Calculated properties

According to r²SCAN, Ra₂CaPuO₆ [C2/m] has a total magnetic moment of 0.00 μB/formula unit.